When Fe3Si (Fm-3m) (no spin) is calculated with RPA@PBEsol (remark: doubtful: it includes the strain energy of another functional's geometry), the energy relative to the ferromagnetic start is 309.7 meV per Fe atom.